DFT results

crystal; space group; case; functional; surface ionization energy [eV]
TiSi₃C₄; No. 156; (11-20) surface plane, 4.7 Å slab; HSE06; 4.96